Calculated properties

r2SCAN predicts that IrCuZn₂ intermetallic (Cmmm, no. 65) has a PDOS(E_F) of iridium 5d orbitals per eV per atom of Ir of 0.38, a PDOS(E_F) of copper 3d orbitals per eV per atom of Cu of 0.047 and a PDOS(E_F) of zinc 3d orbitals per eV per atom of Zn of 0.013.

r2SCAN predicts that Nb₁₂AlSn₃ intermetallic (Pmmm, no. 47) has a PDOS(E_F) of niobium 4d orbitals per eV per atom of Nb of 1.56, a PDOS(E_F) of aluminum 3p orbitals per eV per atom of Al of 0.53, a PDOS(E_F) of tin 5s orbitals per eV per atom of Sn of 0.036 and a PDOS(E_F) of tin 5p orbitals per eV per atom of Sn of 0.36.

r2SCAN gives Pd15In4Bi (P4/mmm) a PDOS(E_F) of palladium 4d orbitals per eV per atom of Pd of 0.62, a PDOS(E_F) of indium 5s orbitals per eV per atom of In of 0.19, a PDOS(E_F) of indium 5p orbitals per eV per atom of In of 0.17, a PDOS(E_F) of bismuth 6s orbitals per eV per atom of Bi of 0.022 and a PDOS(E_F) of bismuth 6p orbitals per eV per atom of Bi of 0.26.

r²SCAN+rVV10 gives Cs3Te22 (I4/m) a PDOS(E_F) of tellurium 5s orbitals per eV per atom of Te of 0.013 and a PDOS(E_F) of tellurium 5p orbitals per eV per atom of Te of 0.26.

r2SCAN predicts that YPt2Zn9 (I41/amd) has a PDOS(E_F) of yttrium 4d orbitals per eV per atom of Y of 1.15, a PDOS(E_F) of platinum 5d orbitals per eV per atom of Pt of 0.28 and a PDOS(E_F) of zinc 3d orbitals per eV per atom of Zn of 0.010.

r2SCAN gives ThMgZn4 (P6/mmm) a PDOS(E_F) of thorium 6d orbitals per eV per atom of Th of 1.14, a PDOS(E_F) of thorium 5f orbitals per eV per atom of Th of 0.25 and a PDOS(E_F) of zinc 3d orbitals per eV per atom of Zn of 0.008.

r2SCAN gives the rhodium zinc germanide Rh₄Zn₃Ge (R3̄m, no. 166) a PDOS(E_F) of rhodium 4d orbitals per eV per atom of Rh of 0.42, a PDOS(E_F) of zinc 3d orbitals per eV per atom of Zn of 0.013, a PDOS(E_F) of germanium 4s orbitals per eV per atom of Ge of 0.022 and a PDOS(E_F) of germanium 4p orbitals per eV per atom of Ge of 0.14.

r²SCAN+rVV10 predicts that the tantalum palladium sulfide Ta₂PdS₆ (C2/m, no. 12) has a PDOS(E_F) of palladium 4d orbitals per eV per atom of Pd of 0.025, a PDOS(E_F) of tantalum 5d orbitals per eV per atom of Ta of 0.20 and a PDOS(E_F) of sulfur 3p orbitals per eV per atom of S of 0.027.